Computed values

At the GGA-PBEsol level, NbTi2SiC4 in P3m1 shows a conventional cell volume (Z = 1) of 99.46 Å³ and a volume per atom of 12.43 Å³.
At the r²SCAN level, rock-salt strontium sulphide in Fm-3m, #225 shows a unit-cell volume of 220.7 Å³, a number of formula units Z of 4 and a volume per atom of 27.59 Å³.
According to GGA-PBEsol, rutile vanadium dioxide in P4₂/mnm, #136 has a conventional cell volume (6 atoms) of 57.84 Å³.
According to PET-OMat-S (machine-learned potential), cubic MnRu in Pm-3m, #221 has a cell volume V of 26.82 Å³ and a number of atoms in the cell of 2.